First-principles data

Q: What does r2SCAN+rVV10 give for SbBr in P21/m?
A: The total spin moment per formula unit is 0.00 μB.

Q: What does DFT (PBEsol) give for Ba2ErPO6 in Fm-3m (remark: another spin order may be lower)?
A: The total spin moment per formula unit is 3.0 μB.